Computed values

formula  symmetry  functional  remark  result
RuIn3  #136  GGA-PBE  -  volume of the conventional unit cell (16 atoms) 373.9 Å³
Ba4YSbSe8  #65  r²SCAN  -  volume of the conventional unit cell 921.4 Å³; number of atoms in the cell 28
La2Pd2PBiO2  #99  PET-OMAD-S (machine-learned potential)  doubtful: it relaxed to a cell whose proportions differ from the given one's by over 8%  volume of the conventional unit cell 151.4 Å³; number of atoms in the cell 8
Cr2As3  #12  r²SCAN  -  volume of the conventional unit cell (Z = 4) 345.0 Å³; volume per atom 17.25 Å³
MgNiPd2  #123  r²SCAN  -  volume of the conventional unit cell (Z = 1) 55.61 Å³; volume per atom 13.90 Å³
ZrTeO4  #65  GGA-PBE  -  volume of the conventional unit cell (12 atoms) 165.0 Å³; volume per atom 13.75 Å³
SnSiSe4  I-4  r²SCAN  -  volume of the conventional unit cell (12 atoms) 355.0 Å³
WCo2  Fd-3m  GGA-PBEsol  -  volume of the conventional unit cell 279.0 Å³; number of formula units Z 8; volume per atom 11.62 Å³
Sc2Sn2O7  C2/m  rigid-ion Morse (force field)  -  volume of the conventional unit cell 315.5 Å³; number of formula units Z 2; volume per atom 14.34 Å³
Rh2IrSb  #139  r²SCAN  -  volume of the conventional unit cell 122.3 Å³; number of atoms in the cell 8
SiB20P20  #119  r²SCAN  -  volume of the conventional unit cell 1940 Å³; number of formula units Z 4; volume per atom 11.83 Å³
MnCoB2  #31  GGA-PBEsol  -  volume of the conventional unit cell (Z = 2) 62.88 Å³; volume per atom 7.860 Å³
NaFeSe3  R-3  GGA-PBEsol  -  volume of the conventional unit cell (hexagonal axes, Z = 6) 624.2 Å³
CdAlBiTe  #160  r²SCAN  -  volume of the conventional unit cell (hexagonal axes) 402.8 Å³; number of atoms in the cell 12
HfIn3N4  #221  MACE-MPA-0 (machine-learned potential)  -  volume of the conventional unit cell 103.3 Å³; number of atoms in the cell 8
PrTi6As7O24  #1  r²SCAN  -  volume of the conventional unit cell 484.9 Å³; number of atoms in the cell 38
PtAu4Ag  #36  EAM (force field)  -  volume of the conventional unit cell 398.0 Å³; number of atoms in the cell 24; volume per atom 16.58 Å³
VTaSiC3  #156  mBEEF  -  volume of the conventional unit cell (Z = 1) 71.27 Å³
CaSrZrSnO6  #216  SevenNet-0 (machine-learned potential)  -  volume of the conventional unit cell (40 atoms) 564.7 Å³; volume per atom 14.12 Å³
C20H14F4O4  #2  r²SCAN+rVV10  -  volume of the conventional unit cell (Z = 1) 407.0 Å³
MoReOsC  P3m1  r²SCAN  -  volume of the conventional unit cell (Z = 1) 49.60 Å³
Y2TaIr4Ga3  #115  r²SCAN  -  volume of the conventional unit cell 184.3 Å³; number of formula units Z 1; volume per atom 18.43 Å³
CsSc(SeO3)2  #62  GGA-PBEsol  -  volume of the conventional unit cell (Z = 4) 690.0 Å³
Np2O5Cl4  #2  r²SCAN+rVV10  -  volume of the conventional unit cell 241.4 Å³; number of atoms in the cell 11